Calculated properties

Compound	Space group	Theory	Result	observed
manganese tetraboride (MnB4)	Pnnm, #58	r²SCAN	hull distance 0.0 meV per atom; cohesive energy 5.83 eV/atom; density of states at the Fermi energy 0.05 per eV per atom; band-structure Sommerfeld coefficient γ_band 0.65 mJ/(mol K²); crystallographic density Dx 4.53 g/cm^3	MnB4 (C2/m): density 4.45 g/cm³ (X-ray density)
AgMnTeO6	P-31c, #163	r²SCAN	hull distance 6 meV per atom; cohesive energy 3.98 eV/atom; density of states at the Fermi energy 0.29 per eV per atom; band-structure Sommerfeld coefficient γ_band 6.21 mJ/(mol K²); crystallographic density Dx 6.08 g/cm^3; E_form (SOC) -1.148 eV/atom	-
Sr2Au3Ge	Pmm2, #25	r²SCAN	hull distance 25 meV per atom; cohesive energy 3.70 eV/atom; density of states at the Fermi energy 0.34 per eV per atom; band-structure Sommerfeld coefficient γ_band 4.86 mJ/(mol K²); crystallographic density Dx 9.27 g/cm^3; E_form (SOC) -0.750 eV/atom	-
TiNbGe2As2	P4mm, #99	r²SCAN	hull distance 61 meV per atom; cohesive energy 4.66 eV/atom; density of states at the Fermi energy 0.28 per eV per atom; band-structure Sommerfeld coefficient γ_band 3.96 mJ/(mol K²); crystallographic density Dx 7.19 g/cm^3	-
Ni5MnO4(BO3)2	Pmc21	r²SCAN+U	hull distance 3 meV per atom; density of states at the Fermi energy 0.19 per eV per atom; band-structure Sommerfeld coefficient γ_band 8.1 mJ/(mol K²); crystallographic density Dx 5.28 g/cm^3	-
V5W4Mo	P4/mmm	r²SCAN	hull distance 6 meV per atom; cohesive energy 6.18 eV/atom; density of states at the Fermi energy 0.79 per eV per atom; band-structure Sommerfeld coefficient γ_band 18.6 mJ/(mol K²); crystallographic density Dx 12.54 g/cm^3; E_form (SOC) -0.081 eV/atom	-
Li5IrO6	C2/m	r²SCAN	hull distance 0.0 meV per atom; cohesive energy 4.34 eV/atom; density of states at the Fermi energy 0.32 per eV per atom; band-structure Sommerfeld coefficient γ_band 9.0 mJ/(mol K²); crystallographic density Dx 5.24 g/cm^3; E_form (SOC) -1.676 eV/atom	-
Rh5Zn6	Immm	r²SCAN	hull distance 67 meV per atom; cohesive energy 3.65 eV/atom; density of states at the Fermi energy 0.51 per eV per atom; band-structure Sommerfeld coefficient γ_band 13.3 mJ/(mol K²); crystallographic density Dx 9.71 g/cm^3	-
Hf2ZnP	P2_1/m, #11	r²SCAN	hull distance 61 meV per atom; cohesive energy 5.23 eV/atom; density of states at the Fermi energy 0.45 per eV per atom; band-structure Sommerfeld coefficient γ_band 4.24 mJ/(mol K²); crystallographic density Dx 11.15 g/cm^3; E_form (SOC) -0.835 eV/atom	-
Ta2RhAu	I4/mmm	r²SCAN	hull distance 66 meV per atom; cohesive energy 6.47 eV/atom; density of states at the Fermi energy 0.60 per eV per atom; band-structure Sommerfeld coefficient γ_band 5.64 mJ/(mol K²); crystallographic density Dx 16.88 g/cm^3; E_form (SOC) -0.308 eV/atom	-
MnFe3	P6_3/mmc, #194	r²SCAN	hull distance 127 meV per atom; cohesive energy 4.18 eV/atom; density of states at the Fermi energy 0.71 per eV per atom; band-structure Sommerfeld coefficient γ_band 6.72 mJ/(mol K²); crystallographic density Dx 7.72 g/cm^3	-
Ti2Te3	R-3c, #167	r²SCAN+rVV10	hull distance 32 meV per atom; cohesive energy 4.31 eV/atom; density of states at the Fermi energy 0.41 per eV per atom; band-structure Sommerfeld coefficient γ_band 4.90 mJ/(mol K²); crystallographic density Dx 6.16 g/cm^3; E_form (SOC) -0.831 eV/atom	-
Nb3Fe8Zn	R3m, #160	r²SCAN	hull distance 39 meV per atom; cohesive energy 4.85 eV/atom; density of states at the Fermi energy 0.82 per eV per atom; band-structure Sommerfeld coefficient γ_band 23.0 mJ/(mol K²); crystallographic density Dx 8.23 g/cm^3	-
Ti5P2	C2/c, #15	r²SCAN	hull distance 94 meV per atom; cohesive energy 5.25 eV/atom; density of states at the Fermi energy 0.75 per eV per atom; band-structure Sommerfeld coefficient γ_band 12.39 mJ/(mol K²); crystallographic density Dx 4.66 g/cm^3	-
Sr3Sn2Si2	Immm	r²SCAN	hull distance 89 meV per atom; cohesive energy 3.58 eV/atom; density of states at the Fermi energy 0.51 per eV per atom; band-structure Sommerfeld coefficient γ_band 8.47 mJ/(mol K²); crystallographic density Dx 4.44 g/cm^3; E_form (SOC) -0.547 eV/atom	-
YFeAl11	C2/m	r²SCAN	hull distance 59 meV per atom; cohesive energy 3.88 eV/atom; density of states at the Fermi energy 0.39 per eV per atom; band-structure Sommerfeld coefficient γ_band 12.0 mJ/(mol K²); crystallographic density Dx 3.44 g/cm^3	-